TlCuCoCl4 in I-4 / HSE06 / sizes of the largest moments within atomic spheres (Co) 2.61 μB
Al2GaInBr8 in P-3m1, #164 / r²SCAN+rVV10 / energy above hull 75 meV/atom / cohesive energy 3.09 eV/atom / density 3.14 g/cm³